compound  symmetry  theory  result
Cl4Li2Mg  No. 33  r2SCAN, of the electrons alone, at long wavelengths  refr. index 1.535; birefringence Δn 0.012
Tl2LaICl4  P4/mmm  PBEsol, of the electrons alone  refr. index 2.245; birefringence Δn 0.020
Mg2TaN3  Immm  r2SCAN, of the electrons alone, at long wavelengths  refr. index 2.909; birefringence Δn 0.627
F3HgRb  No. 11  r2SCAN, of the electrons alone, at long wavelengths  refr. index 1.441; birefringence Δn 0.051
HfO6Sr2Zr  No. 14  HSE06, of the electrons alone, at long wavelengths  refr. index 1.986; birefringence Δn 0.008
pyrochlore samarium zirconate  -  r2SCAN, of the electrons alone, at long wavelengths  refr. index 2.104; birefringence Δn 0.000
MgIn2Se4 (magnesium indium selenide)  No. 121  r2SCAN, of the electrons alone, at long wavelengths  refr. index 2.464; birefringence Δn 0.069
F6GaLiRb2  No. 166  r2SCAN, of the electrons alone, at long wavelengths  refr. index 1.464; birefringence Δn 0.001
CsN2O6Tl  No. 160  r2SCAN, of the electrons alone, at long wavelengths  refr. index 1.598; birefringence Δn 0.229
K2O6UZr  No. 225  LDA, of the electrons alone, at long wavelengths  refr. index 2.237; birefringence Δn 0.000
B2KNbO6  No. 8  r2SCAN, of the electrons alone, at long wavelengths  refr. index 1.757; birefringence Δn 0.114
Cd ZIF with F at position 2 and H at 4 and 5  -  Ours   (PBE-D4)  refr. index 1.261; density 0.958 g/cm^3
Ba8Hf7O24Ti  No. 12  r2SCAN, of the electrons alone, at long wavelengths  refr. index 2.123; birefringence Δn 0.002
Ca2SnO4  Pbam  r2SCAN, of the electrons alone, at long wavelengths  refr. index 1.914; birefringence Δn 0.057
Rb2WO4  Cmcm  r2SCAN, of the electrons alone, at long wavelengths  refr. index 1.562; birefringence Δn 0.008
F9GaSc2  No. 164  r2SCAN, of the electrons alone, at long wavelengths  refr. index 1.450; birefringence Δn 0.001
Ag2BaS2  No. 164  r2SCAN, of the electrons alone, at long wavelengths  refr. index 2.535; birefringence Δn 0.025
Pd2Te2Ti  No. 115  PBEsol, of the electrons alone, at long wavelengths  refr. index 4.714; birefringence Δn 0.413
anti-Ruddlesden-Popper Sr4P2O  I4/mmm  r2SCAN, of the electrons alone  refr. index 2.514; birefringence Δn 0.085
Cs3F7Pb2  No. 7  r2SCAN, of the electrons alone, at long wavelengths  refr. index 1.615; birefringence Δn 0.021
Ge2O6Th  No. 155  r2SCAN, of the electrons alone, at long wavelengths  refr. index 2.120; birefringence Δn 0.020
F6HgTaTl  No. 216  r2SCAN, of the electrons alone, at long wavelengths  refr. index 1.548; birefringence Δn 0.000
CaO8Rb2Sn3  No. 166  r2SCAN, of the electrons alone, at long wavelengths  refr. index 1.745; birefringence Δn 0.215
BeHfF6  P1  r2SCAN, of the electrons alone, at long wavelengths  refr. index 1.530; birefringence Δn 0.032